| Compound | Symmetry | Functional | Remark | Result |
|---|---|---|---|---|
| GaNiSm | P-62m | r2SCAN | - | unit-cell volume 164.4 Å³; number of atoms in the cell 9; volume per atom 18.27 Å³ |
| NaLiSbNbS6 | R3 | PBE | - | unit-cell volume (hexagonal axes, Z = 3) 763.8 Å³ |
| Pb6S3SeTe2 | C2/m | PET-OMat-S (machine-learned potential) | - | unit-cell volume 724.3 Å³; number of formula units Z 2 |
| Pt4CuAgGa2 | Cmmm | rev-vdW-DF2 | - | unit-cell volume (Z = 2) 236.9 Å³; volume per atom 14.80 Å³ |
| Ga2Co3Fe | P4/mmm | PET-OMat-S (machine-learned potential) | - | unit-cell volume (Z = 1) 71.18 Å³; volume per atom 11.86 Å³ |
| AuNdSb | P63/mmc | r2SCAN | - | unit-cell volume 311.3 Å³; number of atoms in the cell 12; volume per atom 25.94 Å³ |
| La2O3 | R-3m | r2SCAN | - | unit-cell volume (hexagonal axes, Z = 3) 292.0 Å³; volume per atom 19.47 Å³ |
| LiGeS2 | R-3m | r2SCAN | - | unit-cell volume (hexagonal axes, 12 atoms) 203.6 Å³ |
| InSc3S6 | I41/amd | HSE06 | - | unit-cell volume (Z = 8) 1840 Å³ |
| AlBN2 | P21/m | rev-vdW-DF2 | - | unit-cell volume (8 atoms) 89.22 Å³ |
| Pt3Fe8Mn | Pmmm | PBEsol | not the ground state | unit-cell volume (Z = 1) 148.7 Å³ |
| GaS | Amm2 | r2SCAN+D3(BJ) | - | unit-cell volume (16 atoms) 342.1 Å³; volume per atom 21.38 Å³ |
| Pd3MgY2 | P4/mmm | r2SCAN | - | unit-cell volume (Z = 1) 117.7 Å³ |
| CuTe2 | R-3m | r2SCAN+D4 | - | unit-cell volume (hexagonal axes, 18 atoms) 458.1 Å³ |
| V2Bi2O7 | Fd-3m | PBE+U | - | unit-cell volume (88 atoms) 1109 Å³ |
| GeNbSi2C3Sn | Cm | HSE06 | - | unit-cell volume (Z = 2) 242.1 Å³ |